compound  space group  theory  result
Mo$_3$Cs$_2$O$_{10}$  C2/c, #15  r²SCAN shifted to the HSE06 gap  onset of direct absorption at 1 per μm 5.01 eV; computed onset above band gap 0.08 eV; onset of direct absorption at 10 per μm 5.14 eV; direct absorption at 589 nm 0.00 per μm; efficiency of an ideal solar cell 0.5 μm thick by direct absorption 0.0 %
InNiRhLi  F$\bar{4}$3m, #216  r²SCAN+rVV10  formation energy -0.24 eV/atom